Calculated properties

Compound  Symmetry  Method  Remark  Undoped Seebeck coefficient α at room temperature (scattering rate ∝ DOS) [μV K⁻¹]  Undoped Seebeck coefficient α at 600 K (scattering rate ∝ DOS) [μV K⁻¹]  Undoped Seebeck coefficient α at 900 K (scattering rate ∝ DOS) [μV K⁻¹]
LaIrSi-type PtBaAs  -  r²SCAN + SOC  The undoped crystal's own electrons and holes change the coefficient by 10 μV/K or more up to 10²¹ per cm³ at 300 K, up to 10²¹ at 600 K and up to 10²¹ at 900 K, and the second set's often at heavier doping and lower temperature too. Those values, of which some even have their sign reversed, hang on the overlap, and on giving electrons and holes the same relaxation time. r2SCAN can close a real gap. HSE06 gives these bands no gap  -21  -25  -25
InSrAs  Pnma, No. 62  HSE06 + SOC  -  6  33  56